Crystal, Space group, Method, Result
AgSbCrO4, "Imma, orthorhombic", PBE+U, unit cell volume 389.2 Å³; number of formula units Z 4
CdHgSeTe, "Pmm2, orthorhombic", PET-OMat-S (machine-learned potential), unit cell volume 133.8 Å³; number of formula units Z 1; volume per atom 33.46 Å³
InBr, Cmcm, PET-MAD-S 1.6 (machine-learned potential), unit cell volume (Z = 4) 259.6 Å³; volume per atom 32.45 Å³
CdTi2O5, "Cmcm, orthorhombic", DFT-HSE06, unit cell volume (32 atoms) 467.2 Å³
HfZrCrN3, "I4mm, tetragonal", DFT-PBE, unit cell volume (12 atoms) 134.9 Å³; volume per atom 11.24 Å³
CuPSe2, "Pbcn, orthorhombic", r2SCAN+rVV10, unit cell volume (Z = 8) 687.4 Å³
Cr2N (chromium heminitride), "P2_1/c, monoclinic", DFT-r2SCAN, unit cell volume 62.88 Å³; number of formula units Z 2; volume per atom 10.48 Å³
RbAuBr3, "C2/m, monoclinic", DFT-r2SCAN, unit cell volume (Z = 4) 680.0 Å³; volume per atom 34.00 Å³
KTlSe2, "I4/mcm, tetragonal", PET-MAD-S 1.6 (machine-learned potential), unit cell volume 473.5 Å³; number of formula units Z 4
YTaO4 (yttrium orthotantalate), "P-4m2, tetragonal", revTPSS, unit cell volume 68.87 Å³; number of formula units Z 1; volume per atom 11.48 Å³
Mo5O12, R-3c, r2SCAN+U, unit cell volume (hexagonal axes) 1931 Å³; number of atoms in the cell 102
BaSrAgSb, "F-43m, cubic", r2SCAN+rVV10, unit cell volume (16 atoms) 527.8 Å³; volume per atom 32.99 Å³